{"formula": "Zn2Mg3As4", "sg": "C2/m, #12", "xc": "HSE", "calculated E_g [eV]": 0.00}
{"formula": "Pa2Li3NaS6", "sg": "C2/m, #12", "xc": "r²SCAN", "N(E_F) [per eV per atom]": 0.18}